Calculated properties

[r2SCAN+rVV10] ordered Rb₁.₅K₀.₅LiBi in #156: E_above_hull = 46 meV/atom, atomisation energy per atom = 1.97 eV atom⁻¹, density ρ = 3.95 g/cc, energy of formation including the spin-orbit interaction = -0.493 eV atom⁻¹
[r2SCAN+rVV10] HgWI₆ in #2: theoretical minimum direct energy gap = 1.17 eV